r²SCAN run on NiPd2 (I4/mmm) finished: highest magnetic moment on any atom = 1.08 μ_B, magnetization = 0.46 T, unsigned degree of spin polarisation at EF = 73 %, magnetic energy difference ΔE = E_other − EFM (lowest-energy other order) = 27 meV per magnetic atom
r²SCAN run on Pt8Cu3B2 (C2/m) finished: CIELAB lightness L* = 81, CIE a* = 0.00, CIELAB yellow-blue coordinate b* = 4, C* value in CIELAB color space = 4
HSE06 run on Y2In2SeS5 (P1) finished: calculated band-gap energy = 2.27 eV
r²SCAN with HSE06 band edges run on Y2ZnO4 (C2/m), point defect N_O, Wyckoff position 4i (0.25, 0, 0.37) finished: zero-phonon line (ZPL) for electron capture at q = 0 = 2.90 eV
r²SCAN run on NiSbAs (Pmn21) finished: magnitude of the Sb quadrupole coupling constant = 106 MHz, highest Sb NQR frequency = 29.7 MHz, EFG tensor eigenvalue Vzz for As = 7.99 ×10²¹ V/m², EFG asymmetry parameter η at the As site = 0.04, magnitude of the As quadrupole coupling constant = 60.1 MHz, highest As NQR frequency = 30.0 MHz
Hartree-Fock run on CsRbLi2S2 (P4mm) (remark: doubtful: the cell isn't fully relaxed) finished: calculated band-gap energy = 9.08 eV
r²SCAN run on FePd5Te (P4/mmm) finished: ΔEf = -0.22 eV atom⁻¹
r²SCAN with HSE06 band edges run on W3Pd gate on a-ZrO2 (remark: a learned potential made the glass; doubtful) finished: p-type Schottky barrier = 3.796 eV
r²SCAN run on Ca3YRh8 (R3m) finished: real part of the relative permittivity at 633 nm = -19, imaginary part of the dielectric function at 633 nm = 21
r²SCAN run on KGd2CuS4 (Cmcm), temp. 300 K finished: median speed of the phonons responsible for heat conduction along the easiest heat-flow direction = 1.6 km/s, median relaxation time of heat-carrying phonons along the highest-κ direction = 14 ps
r²SCAN run on Sc3SiSe (P21/m) finished: stiffness coefficient c11 = 114 GPa, stiffness coefficient c12 = 50.6 GPa, stiffness coefficient c13 = 39.1 GPa, stiffness coefficient c22 = 134 GPa, stiffness coefficient c23 = 36.2 GPa, stiffness coefficient c33 = 141 GPa
TM run on Cu3Au-type MnNi3, point defect Ga_Ni, substitution level 1/24 finished: density of states N(E) averaged over approximately EF ± 0.4 eV = 0.864 states/eV per atom, DOS spin polarization near EF = 2.93 %, highest spin magnetic moment among all atomic sites = 3.364 μ_B
r²SCAN with HSE06 band edges run on β-silver metavanadate (Cm), point defect O_i, chemical potentials set by the host's decomposition products finished: charge-state 0 formation energy (EF at the VB maximum) = 1.92 eV, charge-state -2 formation energy (EF at the VB maximum) = 5.56 eV
r²SCAN+rVV10 run on RbDyS2 (R-3m) finished: average Bader volume of Rb = 27.0 Å^3, average Bader volume of Dy = 15.8 Å^3, average Bader volume of S = 32.3 Å^3
r²SCAN+U run on cobalt metaphosphate (CoP2O6) (C2/c), temp. 600 K finished: phonon thermal conductivity in the a direction inside one 100 nm grain = 1.1 W m-1 K-1
r²SCAN run on Sc6Ag5Bi (Immm) finished: ΔEf = -0.32 eV atom⁻¹